Computed values

Calculations on chalcopyrite CdGeAs2 (I-42d) with HSE06 + spin-orbit coupling yield a thermoelectric power of the undoped crystal at 300 K with density-of-states scattering of -873 μV K⁻¹, a thermoelectric power of the undoped crystal at 600 K with density-of-states scattering of -442 μV K⁻¹ and a thermoelectric power of the undoped crystal at 900 K with density-of-states scattering of -286 μV K⁻¹.
Calculations on Zn2Sn2Sb3P (C2) with r2SCAN + spin-orbit coupling (remark: The undoped crystal's own electrons and holes change the coefficient by 10 μV/K or more up to 10¹⁹ per cm³ at 600 K and up to 10¹⁹ at 900 K, and the second set's often at heavier doping and lower temperature too. Those values, of which some even have their sign reversed, hang on the gap, and on giving electrons and holes the same relaxation time. r2SCAN usually makes a gap too narrow. HSE06 gives these bands a gap of 0.55 eV) yield a thermoelectric power of the undoped crystal at 600 K with density-of-states scattering of -102 μV K⁻¹ and a thermoelectric power of the undoped crystal at 900 K with density-of-states scattering of -83 μV K⁻¹.
Calculations on Ga2SiS (I-42d) with r2SCAN + spin-orbit coupling yield a thermoelectric power of the undoped crystal at 900 K with density-of-states scattering of -739 μV K⁻¹.